Simulation summary

According to r2SCAN meta-GGA, Ge₂SiO₆ (C2/c) has a total magnetic moment of 0.00 μB/formula unit.
According to r2SCAN meta-GGA, Ga₂Co₂Tl₂O₉ (Pbam) has a total spin moment of 0.19 μB per formula unit.
At the r2SCAN meta-GGA level, Ti₃O₂N₂ (Cmmm) shows a total magnetic moment per formula unit of 0.00 μB.
At the r²SCAN+rVV10 level, BiNbO3 (F-43m) shows a total magnetic moment of 0.00 μB/formula unit.